Computed values

Calculations on IrRhCu2 (space group P4mm) with DFT-LDA yield a conventional cell volume of 49.54 Å³ and a number of atoms in the cell of 4. With HISS+SOC, we obtain for WGeSi (space group No. 65) a unit cell volume of 167.4 Å³ and a number of atoms in the cell of 12. With DFT (PBEsol), we obtain for Li2MgZnN2 (space group R3m) a volume of the unit cell (hexagonal axes) of 177.4 Å³ and a number of formula units Z of 3. With r2SCAN meta-GGA, we obtain for Ra₂ThAu₆ (space group No. 191) a cell volume V of 251.2 Å³, a number of atoms in the cell of 9 and a volume per atom of 27.91 Å³.